DFT results

| Formula | Space group | Functional | Result |
|---|---|---|---|
| Ga₄B₃As₇ | R3m | r²SCAN+D3(BJ)-ATM | conventional cell volume (hexagonal axes, 42 atoms) 781.9 Å³; volume per atom 18.62 Å³ |
| wurtzite silicon carbide | - | DFT-PBE | conventional cell volume 42.00 Å³; number of formula units Z 2 |
| Sc3GaAlN5 | Cm | DFT-PBEsol | conventional cell volume (20 atoms) 206.7 Å³ |
| TaTe3Se | Ama2 | DFT-r2SCAN | conventional cell volume (Z = 4) 568.1 Å³ |
| HfB12 | Fm-3m | PET-OMAD-S (machine-learned potential) | conventional cell volume 397.3 Å³; number of atoms in the cell 52 |
| wurtzite cadmium telluride | - | SevenNet-0 (machine-learned potential) | conventional cell volume (Z = 2) 145.7 Å³; volume per atom 36.43 Å³ |
| NbW₃ | Pm3̄n | DFT-HSE06 | conventional cell volume (Z = 2) 132.4 Å³; volume per atom 16.54 Å³ |
| SnGe5 | P21 | DFT (LDA) | conventional cell volume 255.6 Å³; number of atoms in the cell 12; volume per atom 21.30 Å³ |